First-principles data

## AlGa2P3 [P-3m1, trigonal]
LDA results
unit cell volume (6 atoms): 96.62 Å³

## Ni5Li3OF11 [P1, triclinic]
r2SCAN+U results
volume of the conventional unit cell (20 atoms): 206.0 Å³

## Ti7ZrC2N2 [Imm2, orthorhombic]
PBEsol results
unit cell volume: 309.7 Å³
number of atoms in the cell: 24

## GaZrPd2 [Fm-3m, cubic]
PBE+D3 results
conventional cell volume (16 atoms): 259.7 Å³

## C11H16Ag4I4N4 [P2/c, monoclinic]
r2SCAN+rVV10 results
unit cell volume (78 atoms): 1052 Å³
volume per atom: 13.49 Å³

## gallium(I) bromide [Cmcm, orthorhombic]
rVV10 results
cell volume V: 241.0 Å³
number of atoms in the cell: 8

## CsCl-type CdLa [Pm-3m, cubic]
MACE-MPA-0 (machine-learned potential) results
unit cell volume (Z = 1): 61.13 Å³
volume per atom: 30.56 Å³

## AuCu2Zn [I-4m2]
PBEsol results
unit cell volume (Z = 2): 106.5 Å³
volume per atom: 13.31 Å³